{"compound": "Zr2CoRu", "space_group": "P4/mmm", "method": "r2SCAN+SOC", "spin contribution to the magnetization [T]": 0.18}